According to HSE06, rhombohedral ZrLi2TeO6 in No. 146 has a cell volume (hexagonal axes, Z = 3) of 319.5 Å³.
According to r²SCAN+U, tetragonal V2PbBaO6 in No. 107 has a cell volume of 273.6 Å³ and a number of atoms in the cell of 20.
According to SevenNet-l3i5 (machine-learned potential), ZrTiAs2Te2 in Imm2 has a volume of the unit cell of 264.0 Å³, a number of formula units Z of 2 and a volume per atom of 22.00 Å³.
At the SevenNet-0 (machine-learned potential) level, tetragonal ZrHfMg2O6 in No. 87 shows a conventional cell volume of 254.3 Å³ and a number of formula units Z of 2.
At the B3LYP level, α-MoSi2 in No. 139 shows a cell volume (6 atoms) of 82.50 Å³.
At the PBEsol level, orthorhombic VTa2C3 in No. 71 shows a unit cell volume of 123.7 Å³ and a number of formula units Z of 2.
According to r²SCAN+rVV10, cubic CdMg3S4 in No. 215 has a conventional cell volume of 184.2 Å³ and a number of formula units Z of 1.
According to LDA, monoclinic Ag8TaZr in No. 12 has a cell volume V (20 atoms) of 331.9 Å³.